DFT results

crystal, space group, case, functional, frequency below which heat is carried in 100 nm grains (50%) [cm-1], frequency below which heat is carried in 100 nm grains (90%) [cm-1]
LiSr3OsO6, R-3c, at 300 kelvin, r2SCAN meta-GGA, 71, 194
ZnTa2O6 (zinc tantalate), Imm2, at 300 kelvin, r2SCAN meta-GGA, 85, 271
LaCrSeO6, P-31c, at 600 kelvin, r2SCAN+U, 88, 355
ScHfTaO6, P4_2nm, at 300 kelvin, r2SCAN meta-GGA, 92, 253
LiGaRh4O8, F-43m, at 300 K, r2SCAN meta-GGA, 106, 232
ZnCr2Te4, Fd-3m, at 600 kelvin, r2SCAN+rVV10, 48, 89
BaMnO2Se, Cmcm, at 300 K, r2SCAN meta-GGA, 92, 315
Y3CuSiSe7, P6_3, at 300 kelvin, r2SCAN meta-GGA, 39, 127
BaCu(CO3)F2, Pbcm, at 300 kelvin, r2SCAN meta-GGA, 53, 248
Ba2Fe2Ti4O13, C2/m, at 600 kelvin, r2SCAN+U, 78, 380
inverse spinel nickel indium sulfide, Imma, at 600 kelvin, r2SCAN meta-GGA, 50, 128
Hf3Ge, P4_2/n, at 600 kelvin, r2SCAN meta-GGA, 43, 104